First-principles data

## LaYSe3 (#62)
r2SCAN+rVV10 results
CV,m at 50 K: 47.5 J/(mol K)
CV,m at 100 K: 92.5 J/(mol K)
CV,m at 200 K: 115.0 J/(mol K)
CV,m at 298 K: 120.5 J/(mol K)
CV,m at 600 K: 123.5 J/(mol K)
CV,m at 1000 K: 124.5 J/(mol K)

## CuSnOS (#129)
PBEsol+DMFT results
electronic specific-heat coefficient γ: 5.412 mJ/(mol K²)

## Co2ScO6 (#162)
PBEsol+DMFT results
electronic specific-heat coefficient γ: 61.650 mJ/(mol K²)

## Y3Mg7Ru (#194)
DFT (r2SCAN) results
phonon entropy Sph(50 K): 35 J/(mol K)
phonon entropy Sph(100 K): 125 J/(mol K)
phonon entropy Sph(200 K): 275 J/(mol K)
phonon entropy Sph(298 K): 376 J/(mol K)
phonon entropy Sph(600 K): 562 J/(mol K)
phonon entropy Sph(1000 K): 702 J/(mol K)

## Hf2NbGe6 (#21)
DFT (r2SCAN) results
energy above the hull (EAH): 50 meV/atom
atomisation energy per atom: 5.11 eV per atom
DOS(EF): 0.27 per eV per atom
band-structure Sommerfeld coefficient γ_band: 5.76 mJ/(mol K²)
mass density: 9.58 g cm⁻³
E_form (SOC): -0.396 eV per atom

## Pd2Al with 5/16 of the Pd sublattice occupied by Au
DFT (r2SCAN) results
relative volume change upon formation from the pure elements: -5.53 %
heat of formation: -0.7170 eV/atom
formation energy relative to competing phases: -0.0138 eV/atom

## NaHg2O2I (#180)
DFT (r2SCAN) results
CV,m at 50 K: 63.6 J/(mol K)
CV,m at 100 K: 94.2 J/(mol K)
CV,m at 200 K: 120.6 J/(mol K)
CV,m at 298 K: 133.2 J/(mol K)
CV,m at 600 K: 144.6 J/(mol K)
CV,m at 1000 K: 147.6 J/(mol K)

## SrCa3Al3Si5 (#156)
r2SCAN, harmonic, at constant volume results
harmonic vibrational heat capacity at 298 K calculated with r2SCAN: 269 J/(mol K)

## Ra2YbB6O12 (#148)
DFT (r2SCAN) results
energy above the hull (EAH): 0.0 meV/atom
atomisation energy per atom: 6.50 eV per atom
DOS(EF): 0.15 per eV per atom
band-structure Sommerfeld coefficient γ_band: 7.3 mJ/(mol K²)
mass density: 5.36 g cm⁻³
E_form (SOC): -2.867 eV per atom

## Ir2PtNi (I-4m2), +0.75% biaxial strain in the (001) plane
PBEsol+DMFT results
electronic specific-heat coefficient γ: 15.092 mJ/(mol K²)

## Zn3BeO4 (#121)
DFT (r2SCAN) results
CV,m at 50 K: 22.4 J/(mol K)
CV,m at 100 K: 56.8 J/(mol K)
CV,m at 200 K: 111.2 J/(mol K)
CV,m at 298 K: 145.6 J/(mol K)
CV,m at 600 K: 182.4 J/(mol K)
CV,m at 1000 K: 192.8 J/(mol K)

## Co3Cu3Sn2 (#47), -2% uniaxial strain along [010]
PBEsol+DMFT results
electronic specific-heat coefficient γ: 35.352 mJ/(mol K²)

## Ti2Pd2Au3 (#12)
DFT (r2SCAN) results
energy above the hull (EAH): 17 meV/atom
atomisation energy per atom: 4.50 eV per atom
DOS(EF): 0.55 per eV per atom
band-structure Sommerfeld coefficient γ_band: 9.03 mJ/(mol K²)
mass density: 13.34 g cm⁻³
E_form (SOC): -0.552 eV per atom

## Ba3Al(BO3)3 (#148)
DFT (r2SCAN) results
CV,m at 50 K: 50 J/(mol K)
CV,m at 100 K: 122 J/(mol K)
CV,m at 200 K: 213 J/(mol K)
CV,m at 298 K: 267 J/(mol K)
CV,m at 600 K: 344 J/(mol K)
CV,m at 1000 K: 376 J/(mol K)

## NbWMo2 (#123)
DFT (r2SCAN) results
lowest zone-centre optic mode frequency (negative when imaginary): 148.7 cm^-1
αV/3 (300 K): 4.880 10⁻⁶/K
linear thermal expansion coefficient perpendicular to the c axis at 300 K: 4.804 10⁻⁶/K
linear expansion coefficient α∥c at 300 K: 5.030 10⁻⁶/K
Grüneisen parameter at 300 K: 1.587
molar heat capacity at constant pressure and 300 K: 94.72 J/(mol K)

## TiV3Al2 (P4/nmm)
DFT (r2SCAN) results
energy above the hull (EAH): 85 meV/atom
atomisation energy per atom: 4.56 eV per atom
DOS(EF): 0.52 per eV per atom
band-structure Sommerfeld coefficient γ_band: 7.38 mJ/(mol K²)
mass density: 4.67 g cm⁻³